Computed values

At the r²SCAN level, OPtSc4Sn (Cmcm, orthorhombic) shows a minimum scandium–oxygen bond distance d_min of 2.15 Å, a minimum scandium–platinum bond distance d_min of 2.63 Å and a minimum scandium–tin bond distance d_min of 2.86 Å.

According to r²SCAN+rVV10, Na3Sc3Te8Ti (R-3m, rhombohedral) has an average volume per atom of 29.5 Å^3/atom.